First-principles data

Calculations on rutile vanadium(IV) oxide with DFT (PBE) yield a cell volume (Z = 2) of 59.63 Å³.
With DFT (PBEsol), we obtain for Pd2Cu5Be5 (space group P4/nmm) a unit-cell volume of 248.2 Å³ and a number of atoms in the cell of 24.
With hybrid DFT (HSE06), we obtain for Cs3InBr4 (space group I4/mmm) a cell volume (16 atoms) of 746.1 Å³.
With mBEEF, we obtain for Hf3TaSb4 (space group R3) a unit cell volume (hexagonal axes, Z = 3) of 496.1 Å³ and a volume per atom of 20.67 Å³.